orthorhombic Zr$_{3}$N (#65) / DFT-r2SCAN / volume of the unit cell (Z = 2) 145.4 Å³
orthorhombic La$_{3}$Cu$_{2}$Zn$_{3}$ (#63) / DFT-r2SCAN / volume of the unit cell (Z = 4) 712.3 Å³ / volume per atom 22.26 Å³